Calculated properties

DFT-r2SCAN predicts that Mg2 Pt1 Si2 (C2/m) has a bare plasma frequency ω_pl of 4.48 eV, a r.m.s. Fermi speed of 7.37 ×10⁵ m/s, a λ × ρ_0 of 19.2 ×10⁻¹⁶ Ω m², a ħω_p,min of 3.23 eV, a ħω_p (max) of 5.64 eV and a product of bulk resistivity and mean free path (ρ_0λ) along the optimal axis of 13.0 ×10⁻¹⁶ Ω m².
DFT-r2SCAN gives Ge2 Ru2 Th1 (I4/mmm) a bare plasma frequency ω_pl of 4.34 eV, a r.m.s. Fermi speed of 5.42 ×10⁵ m/s, a λ × ρ_0 of 15.2 ×10⁻¹⁶ Ω m², a ħω_p,min of 3.34 eV, a ħω_p (max) of 5.84 eV and a product of bulk resistivity and mean free path (ρ_0λ) along the optimal axis of 9.10 ×10⁻¹⁶ Ω m².
DFT-r2SCAN predicts that Ti2NiRh5 (Pbam) has a bare plasma frequency ω_pl of 4.58 eV, a r.m.s. Fermi speed of 4.00 ×10⁵ m/s, a λ × ρ_0 of 10.1 ×10⁻¹⁶ Ω m², a ħω_p,min of 4.21 eV, a ħω_p (max) of 4.87 eV and a product of bulk resistivity and mean free path (ρ_0λ) along the optimal axis of 9.25 ×10⁻¹⁶ Ω m².
DFT-r2SCAN gives YAg4Ga2 (Cmmm) a bare plasma frequency ω_pl of 5.91 eV, a r.m.s. Fermi speed of 7.39 ×10⁵ m/s, a λ × ρ_0 of 11.2 ×10⁻¹⁶ Ω m², a ħω_p,min of 5.37 eV, a ħω_p (max) of 6.26 eV and a product of bulk resistivity and mean free path (ρ_0λ) along the optimal axis of 10.3 ×10⁻¹⁶ Ω m².